Sn₂GeSi₅ (No. 8) was studied in GFN1-xTB (tight binding), where its conventional cell volume equals 388.9 Å³ and its number of formula units Z equals 2.
Within hybrid DFT (HSE06), Au₂In₇Sn (No. 1) is found to have a volume of the conventional unit cell of 251.1 Å³ and a number of formula units Z of 1.
Ne (No. 223) was studied in rVV10 (remark: doubtful: two programs disagree under rVV10), where its volume of the conventional unit cell equals 151.6 Å³ and its number of atoms in the cell equals 8.
AgInTe₂ (No. 46) was studied in DFT (r2SCAN), where its volume of the conventional unit cell equals 1093 Å³, its number of atoms in the cell equals 32 and its volume per atom equals 34.16 Å³.
Yb₂CN₂Cl₂ (No. 12) was studied in DFT (r2SCAN), where its volume of the conventional unit cell (Z = 2) equals 240.7 Å³.
Ag₂HgSiSe₄ (No. 7) was studied in r2SCAN+rVV10, where its unit-cell volume equals 404.5 Å³ and its number of atoms in the cell equals 16.
NaSnP (No. 160) was studied in PBEsol+D3, where its conventional cell volume (hexagonal axes) equals 223.3 Å³ and its number of formula units Z equals 3.
Within DFT (r2SCAN), MgHgZn₂Se₄ (No. 121) is found to have a unit cell volume of 402.5 Å³, a number of formula units Z of 2 and a volume per atom of 25.16 Å³.